First-principles data

Q: What does r²SCAN give for Y5PdAl4 (001) (P4/mmm) (terminated by Al over Y, Al, Y, Al, Y and Al)?
A: The E_vac − EF is 3.97 eV.

Task: estimate the r2SCAN+D4 result for Ga4Al3P3Sb4 (R3m).
Answer: enthalpy of formation -0.30 eV/atom

Q: What does HSE06 give for Ba3SnO5 (P-43m) (on the lattice of Ba3GeO5)?
A: The theoretical minimum vertical band gap is 2.700 eV, the Voigt–Reuss–Hill shear modulus is 19.08 GPa, the Hill Young's modulus EH is 53.73 GPa, the elastic modulus C11 is 112.8 GPa, the elastic modulus C12 is 90.03 GPa and the elastic modulus C44 is 27.00 GPa.

Task: estimate the r2SCAN+rVV10 result for TlAuBr4 (10-3) (C2/c).
Answer: γ_surf 0.26 J m-2

Task: estimate the r²SCAN result for La2Rh2Zn15 (R-3m).
Answer: occupation n_5d per La atom 3.0, occupied La 5d band center relative to the Fermi level -2.18 eV, occupation n_4f per La atom 0.2, occupied La 4f band center relative to the Fermi level -1.58 eV, occupation n_4d per Rh atom 8.7 and occupied Rh 4d band center relative to the Fermi level -2.18 eV

Task: estimate the r²SCAN result for SrNi4Ge4 (I4/m).
Answer: volume-normalized absorption cross section of a small nanosphere in water (400–700 nm) 15 μm²/μm³ and volume-normalized absorption cross section of a small nanosphere in water (700–1350 nm) 2.7 μm²/μm³

Q: What does LDA give for CoTeI (Pmmn) (+2.4% uniaxial strain along [100], other dimensions held)?
A: The lowest ω_opt(Γ) (< 0 if imaginary) is 54.51 1/cm.

Task: estimate the r²SCAN result for BaMgO2 (P3_121).
Answer: lowest ω_opt(Γ) (< 0 if imaginary) 85.07 1/cm, ⟨ε∞⟩ 3.401, mean long-wavelength refractive index 1.844 and birefringence Δn (ne − no) 0.021